Calculated properties

r2SCAN meta-GGA gives the (C_Si–v_N) defect complex in beta-silicon nitride (space group #176) (remark: C_Si–v_N can rearrange into a lower defect) a (3+/+) transition level above the valence band of 0.14 eV, a (+/0) donor level above the valence band of 2.44 eV, a (0/-) acceptor level above the valence band of 3.03 eV and a (-/2-) double acceptor level above the valence band of 3.17 eV.

HSE06 hybrid DFT gives the point defect Ga_i in chalcopyrite copper gallium telluride a (+/0) donor level above the valence band of 1.35 eV and a (+/0) donor level below the conduction band of 0.04 eV.

PBE0 gives the (C_O–H_i) defect complex in monoclinic zirconia (space group #14) (remark: C_O–H_i(+7) may not be converged; C_O–H_i(+5) may not be converged) a (7+/5+) transition level above the valence band of 2.53 eV.

HSE06 hybrid DFT predicts that the point defect In_i in beta-NaFeO2-type lithium indium diselenide has a (+/-) transition level above the valence band of 2.47 eV and a (+/-) transition level below the conduction band of 0.18 eV.